orthorhombic Pd2Se (301) (Pnma) | r²SCAN | work function: 5.09 eV
orthorhombic La2Pd5Cu5 (012) (Pmmm) | r²SCAN | work function: 3.50 eV
tetragonal Nb2Rh2GaSb (001) (I-42d), terminated by Nb2GaSb over 2 Rh | r²SCAN | work function: 4.07 eV
tetragonal Hf3P (111) (P4_2/n) | r²SCAN | work function: 3.74 eV